{"formula": "hexagonal Ni₃CuSn₂", "sg": "P6̄m2", "xc": "DFT (PBE)", "conventional cell volume (6 atoms) [Å³]": 86.79}
{"formula": "orthorhombic AuAgCu₂", "sg": "Pmmm", "xc": "PET-OMat-S (machine-learned potential)", "unit-cell volume (4 atoms) [Å³]": 59.40}
{"formula": "wolframite-type GaTaO₄", "xc": "DFT (PBEsol)", "unit cell volume [Å³]": 127.3, "number of formula units Z": 2}
{"formula": "orthorhombic ordered In₀.₅Ga₀.₅F₃", "sg": "Pbcn", "xc": "DFT (r2SCAN)", "conventional cell volume [Å³]": 415.0, "number of atoms in the cell": 32}
{"formula": "AlCu7", "sg": "P2/m", "xc": "DFT (PBEsol)", "conventional cell volume [Å³]": 93.83, "number of atoms in the cell": 8}
{"formula": "orthorhombic CdSiPAs", "sg": "I2₁2₁2₁", "xc": "hybrid DFT (HSE06)", "conventional cell volume (16 atoms) [Å³]": 360.0}
{"formula": "trigonal PbZn₅STe₅", "sg": "P3m1", "xc": "DFT (r2SCAN)", "unit-cell volume (12 atoms) [Å³]": 352.1, "volume per atom [Å³]": 29.35}
{"formula": "trigonal RbNaAg₂Te₂", "sg": "P3̄m1", "xc": "WC", "volume of the conventional unit cell [Å³]": 172.8, "number of atoms in the cell": 6}